DFT results

r²SCAN+rVV10 run on Lu2MgSe4 (Fd-3m) finished: magnetic moment = 0.00 μB/formula unit
r2SCAN meta-GGA run on Ba8Hf7TiO24 (Amm2) finished: magnetic moment per formula unit = 0.00 μB
r²SCAN+rVV10 run on Ba2TeSe3 (P1) finished: net moment = 0.00 μB per formula unit
DFT (PBE) run on trigonal Cu2O4PbZn (P-3m1, no. 164) finished: magnetic moment = 0.05 μB per formula unit
r²SCAN+D4 run on monoclinic As3GeSi2 (Cm, no. 8) finished: magnetic moment per formula unit = 0.00 μB
r2SCAN meta-GGA run on Er2Si2O7 (P21/c) (remark: 4f moments left out) finished: total spin moment = 0.00 μB per formula unit
r2SCAN meta-GGA run on cubic F6Hg2OTh (Fd-3m, no. 227) finished: net moment = 0.00 μB per formula unit
SCAN0 run on monoclinic Ba2CuNiO4 (C2/m, no. 12) (remark: another spin order may be lower) finished: total spin moment = 1.00 μB per formula unit